First-principles data

According to r²SCAN, AgCuAl₂O₄ in P6̄m2 (remark: signs depend on the cell's orientation) has a second-harmonic coefficient (d22) of 2.02 pm/V.

At the r²SCAN level, TeO2 in Fdd2 (remark: signs depend on the cell's orientation) shows a second-harmonic coefficient (d33) of 5.42 pm/V, a second-harmonic coefficient (d32) of 4.01 pm/V and a second-harmonic coefficient (d31) of 0.83 pm/V.

At the r²SCAN level, AgCd₂AlS₄ in I4̄2m (remark: signs depend on the cell's orientation) shows a second-harmonic coefficient (d14) of -8.67 pm/V.

At the r²SCAN level, In₂Te₂Se in I4₁md (remark: signs depend on the cell's orientation) shows a second-harmonic coefficient (d33) of 15.6 pm/V and a second-harmonic coefficient (d31) of -11.1 pm/V.

According to r²SCAN, Y₄C₃ in I4̄3d (remark: signs depend on the cell's orientation) has a second-harmonic coefficient (d14) of 97.3 pm/V.

According to r²SCAN, Mg₃TeSe₂ in Cc (remark: signs depend on the cell's orientation) has a second-harmonic coefficient (d33) of -6.11 pm/V, a second-harmonic coefficient (d11) of 4.14 pm/V, a second-harmonic coefficient (d12) of -4.12 pm/V, a second-harmonic coefficient (d32) of 2.96 pm/V, a second-harmonic coefficient (d31) of 2.90 pm/V and a second-harmonic coefficient (d13) of -0.02 pm/V.

At the r²SCAN level, cubic zirconium oxysulfide (remark: signs depend on the cell's orientation) shows a second-harmonic coefficient (d14) of 23.3 pm/V.

According to r²SCAN, lithium hexafluorogermanate in P321 (remark: signs depend on the cell's orientation) has a second-harmonic coefficient (d11) of -0.01 pm/V.

At the r²SCAN level, CuSc₅S₈ in F4̄3m (remark: signs depend on the cell's orientation) shows a second-harmonic coefficient (d14) of 42.9 pm/V.

According to r²SCAN, Ba2HfZrN4 in P4mm (remark: signs depend on the cell's orientation) has a second-harmonic coefficient (d33) of 8.90 pm/V and a second-harmonic coefficient (d31) of -4.56 pm/V.

According to r²SCAN, K5ThF9 in Cmc21 (remark: signs depend on the cell's orientation) has a second-harmonic coefficient (d33) of 0.11 pm/V, a second-harmonic coefficient (d31) of -0.06 pm/V and a second-harmonic coefficient (d32) of -0.04 pm/V.

At the r²SCAN level, SrCa₂WN₄ in Pmn2₁ (remark: signs depend on the cell's orientation) shows a second-harmonic coefficient (d33) of -6.64 pm/V, a second-harmonic coefficient (d31) of 5.63 pm/V and a second-harmonic coefficient (d32) of 4.24 pm/V.